Computed values

| crystal | symmetry | theory | result |
|---|---|---|---|
| OSe3Te | P1 | r2SCAN+rVV10 | elastic constant (C45) -0.4 GPa; elastic constant (C46) -0.5 GPa; elastic constant (C56) 4.3 GPa |
| ilmenite NiO3Ti | - | r2SCAN+U | elastic constant (C11) 353 GPa; elastic constant (C12) 172 GPa; elastic constant (C13) 122 GPa; elastic constant (C33) 290 GPa; elastic constant (C44) 90.6 GPa; elastic constant (C14) 5.9 GPa |
| Y2GaSi2 | Immm | r2SCAN meta-GGA | elastic constant (C11) 146 GPa; elastic constant (C12) 48.2 GPa; elastic constant (C13) 61.8 GPa; elastic constant (C22) 121 GPa; elastic constant (C23) 54.0 GPa; elastic constant (C33) 190 GPa |
| Ca4InSi3 (calcium indium silicide) | Pmm2 | r2SCAN meta-GGA | elastic constant (C11) 108 GPa; elastic constant (C12) 25.9 GPa; elastic constant (C13) 26.4 GPa; elastic constant (C22) 94.6 GPa; elastic constant (C23) 22.4 GPa; elastic constant (C33) 100 GPa |
| BiGeSe2Y4 | P2/m | r2SCAN+rVV10 | elastic constant (C44) 58.8 GPa; elastic constant (C55) 56.6 GPa; elastic constant (C66) 48.6 GPa; elastic constant (C15) -17.9 GPa; elastic constant (C25) 16.4 GPa; elastic constant (C35) 2.5 GPa |
| Nb5Ge2Sb | I4/mcm | r2SCAN meta-GGA | elastic constant (C11) 337 GPa; elastic constant (C12) 107 GPa; elastic constant (C13) 116 GPa; elastic constant (C33) 298 GPa; elastic constant (C44) 91.4 GPa; elastic constant (C66) 88.4 GPa |
| Y6As2Te3Se | C2/m | r2SCAN+rVV10 | elastic constant (C46) -10.6 GPa |
| C6H18O8P2Zn | C2/c | r2SCAN+rVV10 | elastic constant (C46) -2.4 GPa |
| Ba-Pb compound Ba2Pb | Pnma | r2SCAN meta-GGA | elastic constant (C44) 9.7 GPa; elastic constant (C55) 12.3 GPa; elastic constant (C66) 16.7 GPa |
| CuLa3O2S3 | Pnma | r2SCAN meta-GGA | elastic constant (C11) 176 GPa; elastic constant (C12) 39.7 GPa; elastic constant (C13) 56.2 GPa; elastic constant (C22) 181 GPa; elastic constant (C23) 63.4 GPa; elastic constant (C33) 137 GPa |
| B10Ca5O30Sn4Ti | P-1 | r2SCAN meta-GGA | elastic constant (C44) 71.5 GPa; elastic constant (C55) 103 GPa; elastic constant (C66) 45.1 GPa; elastic constant (C14) -6.4 GPa; elastic constant (C15) -6.4 GPa; elastic constant (C16) 11.6 GPa |
| Zr2IrSi2 (zirconium iridium silicide) | P4/mbm | r2SCAN meta-GGA | elastic constant (C11) 345 GPa; elastic constant (C12) 122 GPa; elastic constant (C13) 128 GPa; elastic constant (C33) 254 GPa; elastic constant (C44) 121 GPa; elastic constant (C66) 136 GPa |